DFT results

Crystal; Space group; Case; Theory; Remark; Result; experiment
YAuSb; P3m1; -; r²SCAN+rVV10; -; "energy above hull (E_hull) 101 meV per atom; energy of cohesion 4.55 eV per atom; Fermi-level density of states 0.44 per eV per atom; unrenormalised electronic heat capacity coefficient 3.12 mJ/(mol K²); D_calc 9.26 g/cm^3; heat of formation with spin-orbit effects included -0.914 eV per atom"; -
Sc6Ga5Sb; Cmmm; -; DFT (r2SCAN); -; "energy above hull (E_hull) 131 meV per atom; energy of cohesion 4.04 eV per atom; Fermi-level density of states 0.65 per eV per atom; unrenormalised electronic heat capacity coefficient 18.4 mJ/(mol K²); D_calc 5.29 g/cm^3; heat of formation with spin-orbit effects included -0.630 eV per atom"; -
LaAuAl3; I4mm; element: Au; PBEsol, harmonic; -; "upper bound over lower bound of the lowest phononic bandgap from DFT-PBEsol (taken as 1 without a gap) 1.29; phonon zero-point energy (ZPE) with the PBEsol functional 35.6 meV per atom; vibrational contribution to the entropy at T = 298 K from DFT-PBEsol 159.5 J/(mol K); PBEsol gold phonon band center 94 cm⁻¹; mean force constant of Au (PBEsol) 141 N/m; single-axis r.m.s. vibration amplitude of gold at 0 K calculated with the PBEsol functional 0.0334 Å"; -
amorphous Si61La39 oxide; -; -; r²SCAN+rVV10; a learned potential made the glass; "vibrational contribution to the entropy at 300 K 2.21 k_B per atom; zero-point energy 85.2 meV per atom"; -
HgInVI6; P312; -; r²SCAN+U+rVV10; -; "energy above hull (E_hull) 103 meV per atom; Fermi-level density of states 0.43 per eV per atom; unrenormalised electronic heat capacity coefficient 9.18 mJ/(mol K²); D_calc 5.70 g/cm^3; heat of formation with spin-orbit effects included -0.478 eV per atom"; -
ScRuSn2; I4/mmm; -; DFT (r2SCAN); -; "energy above hull (E_hull) 79 meV per atom; energy of cohesion 4.63 eV per atom; Fermi-level density of states 0.39 per eV per atom; unrenormalised electronic heat capacity coefficient 3.64 mJ/(mol K²); D_calc 7.77 g/cm^3; heat of formation with spin-orbit effects included -0.411 eV per atom"; -
ScPd; Pm-3m; -; r²SCAN with the coupling to phonons; -; r2SCAN electronic specific heat coefficient γ, including any spin-orbit correction 3.81 mJ/(mol K²); Sommerfeld coefficient = 3.68 mJ/(mol K²) (CsCl type)
YNiAl; P-62m; -; r²SCAN+DMFT at 600 K with a fixed double counting; -; "magnetic-ion PDOS normalized to the total DOS at the poorer DMFT gap edge (0 when the gap is absent or determined by a wide band) 0.00 %; electronic heat capacity coefficient by DMFT 5.91 mJ/(mol K²)"; -
In3AlAs2Sb2; Fmm2; -; DFT-PBEsol; -; "softest optical mode frequency at q = 0 (negative if unstable) 44.61 cm⁻¹; coefficient of linear expansion at 300 K averaged over the three principal axes 4.745 10⁻⁶/K; overall Grueneisen parameter (T = 300 K) 0.557; constant-pressure heat capacity at 300 K 189.60 J/(mol K); absolute entropy at 298.15 K 314.08 J/(mol K)"; -
Fe2O(PO4); C2/c; -; r²SCAN+U; -; "vibrational entropy at 50 K 6.4 J/(mol K); vibrational entropy at 100 K 31.2 J/(mol K); vibrational entropy at 200 K 89.6 J/(mol K); vibrational entropy at 298 K 140.0 J/(mol K); vibrational entropy at 600 K 252.0 J/(mol K); vibrational entropy at 1000 K 345.6 J/(mol K)"; -
Tl2Ni(SO4)2·6H2O; P21/c; -; r²SCAN+U; -; "vibrational entropy at 50 K 90 J/(mol K); vibrational entropy at 100 K 202 J/(mol K); vibrational entropy at 200 K 384 J/(mol K); vibrational entropy at 298 K 533 J/(mol K); vibrational entropy at 600 K 877 J/(mol K); vibrational entropy at 1000 K 1184 J/(mol K)"; -
SnGe2Te4; C2/m; -; r²SCAN+rVV10; -; "energy above hull (E_hull) 65 meV per atom; energy of cohesion 3.16 eV per atom; Fermi-level density of states 0.37 per eV per atom; unrenormalised electronic heat capacity coefficient 6.16 mJ/(mol K²); D_calc 6.19 g/cm^3; heat of formation with spin-orbit effects included -0.067 eV per atom"; -
RbAuS; Cmcm; -; r²SCAN+rVV10; -; "heat capacity at 50 K and constant volume 39.9 J/(mol K); heat capacity at 100 K and constant volume 55.2 J/(mol K); heat capacity at 200 K and constant volume 67.2 J/(mol K); heat capacity at 298 K and constant volume 70.8 J/(mol K); heat capacity at 600 K and constant volume 73.8 J/(mol K); heat capacity at 1000 K and constant volume 74.4 J/(mol K)"; -
Ni13In9 with 3/13 of the Ni sublattice occupied by Zn; -; -; DFT (r2SCAN); -; "reaction volume change ΔV/V_0 (elements → compound) -13.2 %; energy of formation ΔE_f -0.157 eV/atom; energy above the convex hull of competing phases 0.075 eV/atom"; -
B12O15N2; R32; -; r²SCAN, quasi-harmonic to first order, at constant pressure, with the electrons' part, if any; -; r2SCAN-calculated heat capacity Cp at 300 K 348 J/(mol K); -
Sc2NiAl4Si2; -; (001) film, about 9 Å thick (on the ordered crystal's own axes), with Lu for the outermost Sc; PBEsol+DMFT; -; Sommerfeld coefficient 9.729 mJ/(mol K²); -